## BaICl (Pnma, no. 62)
PBE results
conventional cell volume (12 atoms): 428.6 Å³

## lanthanum palladium zinc oxide (La2PdZnO6) (R-3, no. 148)
PBEsol results
conventional cell volume (hexagonal axes): 364.5 Å³
number of formula units Z: 3

## MnAl2O4 spinel (Fd-3m, no. 227)
r²SCAN+U results
conventional cell volume (56 atoms): 553.3 Å³
volume per atom: 9.880 Å³

## MgPt6Ga (P4/mmm)
MS2 results
conventional cell volume (8 atoms): 117.5 Å³

## ordered Ta0.5Nb0.5As0.5P0.5 (Imm2, no. 44)
PET-OMAD-S (machine-learned potential) results
conventional cell volume (8 atoms): 130.8 Å³
volume per atom: 16.35 Å³

## Nb2CrZn intermetallic (P4/mmm, no. 123)
PET-OMat-S (machine-learned potential) results
conventional cell volume: 63.02 Å³
number of atoms in the cell: 4
volume per atom: 15.75 Å³

## scandium copper nickel germanide (Sc2Cu5NiGe) (Cm, no. 8)
SevenNet-0 (machine-learned potential) results
conventional cell volume (Z = 2): 259.0 Å³

## Th2Al intermetallic (I4/mcm, no. 140)
r²SCAN results
conventional cell volume: 338.9 Å³
number of formula units Z: 4

## copper tin fluoride (CuSnF3) (R3m, no. 160)
rev-vdW-DF2 results
conventional cell volume (hexagonal axes): 220.8 Å³
number of atoms in the cell: 15

## Rh2ZnSi (P4/mmm)
LDA results
conventional cell volume: 50.37 Å³
number of atoms in the cell: 4
volume per atom: 12.59 Å³

## Mo2RuB2 (P4/mbm)
r²SCAN results
conventional cell volume (10 atoms): 110.7 Å³

## FeRh2In intermetallic (R-3m, no. 166)
HSE06 results
remark: not the ground state
conventional cell volume (hexagonal axes, Z = 3): 179.3 Å³

## tin tungsten oxide (SnWO5) (Pm, no. 6)
PBE results
conventional cell volume (7 atoms): 97.95 Å³

## MnP-type IrSi
vdW-DF2 results
conventional cell volume (Z = 4): 127.1 Å³

## AuAl intermetallic (P4/nmm, no. 129)
PBEsol results
conventional cell volume: 66.04 Å³
number of formula units Z: 2
volume per atom: 16.51 Å³

## Al6NPAs4 (Pm, no. 6)
MACE-MPA-0 (machine-learned potential) results
conventional cell volume (Z = 1): 245.0 Å³

## Ti2NbAl intermetallic (Fm-3m, no. 225)
r²SCAN results
conventional cell volume (16 atoms): 267.8 Å³

## NbVInC (P-3m1)
HSE06 results
conventional cell volume (8 atoms): 115.6 Å³

## YAu6Si2 (P4/mmm)
r²SCAN results
conventional cell volume (Z = 1): 162.5 Å³

## Sn2Ge5C (R3m, no. 160)
LDA results
conventional cell volume (hexagonal axes): 513.2 Å³
number of formula units Z: 3
volume per atom: 21.38 Å³

## hcp Ag
EAM (force field) results
conventional cell volume: 34.20 Å³
number of atoms in the cell: 2

## SiGe7 (P-43m, no. 215)
GFN1-xTB (tight binding) results
conventional cell volume: 192.3 Å³
number of formula units Z: 1
volume per atom: 24.04 Å³

## CoAgAu5 (R3m)
r²SCAN results
conventional cell volume (hexagonal axes, 21 atoms): 353.4 Å³
volume per atom: 16.83 Å³

## KLi2AcBi2 intermetallic (P-3m1, no. 164)
SevenNet-0 (machine-learned potential) results
conventional cell volume (Z = 1): 193.8 Å³

## Mg5S4Se (I4/mmm)
LDA results
conventional cell volume: 348.6 Å³
number of formula units Z: 2

## nickel copper silicide (NiCuSi) (P63/mmc, no. 194)
r²SCAN results
conventional cell volume: 67.14 Å³
number of formula units Z: 2

## La3Au3SbP2H3 (R3, no. 146)
r²SCAN results
conventional cell volume (hexagonal axes): 681.5 Å³
number of formula units Z: 3
volume per atom: 18.93 Å³

## magnesium zinc oxide (MgZn5O6) (Cm, no. 8)
HSE06 results
conventional cell volume: 285.8 Å³
number of atoms in the cell: 24

## SrYPt2Zn2 intermetallic (P-3m1, no. 164)
r²SCAN results
conventional cell volume: 130.8 Å³
number of atoms in the cell: 6
volume per atom: 21.80 Å³

## tantalum nitride (Ta2N) (I41/amd, no. 141)
PET-OMAD-S (machine-learned potential) results
conventional cell volume (Z = 4): 157.1 Å³

## cubic CdF2
SCAN results
conventional cell volume (12 atoms): 155.9 Å³

## ZrPoTe (P63mc, no. 186)
rev-vdW-DF2 results
conventional cell volume (Z = 2): 189.6 Å³